DFT results

GGA-PBEsol predicts that BaPdAs (P-6m2) has a unit cell volume (3 atoms) of 75.88 Å³. LDA gives MgCd3SeTe3 (Pmm2) a unit cell volume of 246.3 Å³ and a number of formula units Z of 1. rev-vdW-DF2 predicts that VWMo2Se8 (Imm2) has a conventional cell volume (Z = 2) of 487.9 Å³. GGA-PBEsol gives Ta3Nb3Pt2 (Pmm2) a conventional cell volume of 135.3 Å³ and a number of formula units Z of 1. r²SCAN predicts that Sr2TcO4 (I4/mmm) has a unit-cell volume (Z = 2) of 195.3 Å³. HSE06 predicts that Mg2InBi (P4/mmm) has a cell volume V (4 atoms) of 100.3 Å³ and a volume per atom of 25.07 Å³. r²SCAN gives AlB4O7(OH) (Pmmn) a cell volume (Z = 2) of 192.9 Å³ and a volume per atom of 6.890 Å³. HSEsol gives BaHg3S4 (I222) a unit cell volume (16 atoms) of 415.8 Å³. Stillinger-Weber (force field) predicts that Cd2ZnTe3 (Cm) has a unit cell volume (Z = 4) of 768.2 Å³. PBE+D3(BJ) gives InGaBiCl (P63mc) a volume of the unit cell (8 atoms) of 252.9 Å³ and a volume per atom of 31.61 Å³. HSE06+D3 gives Tl2O (R-3m) a conventional cell volume (hexagonal axes, 18 atoms) of 389.5 Å³ and a volume per atom of 21.64 Å³. SevenNet-0+D3(BJ) (machine-learned potential) predicts that Sn5ZnO6 (Pmm2) has a volume of the unit cell (12 atoms) of 196.2 Å³.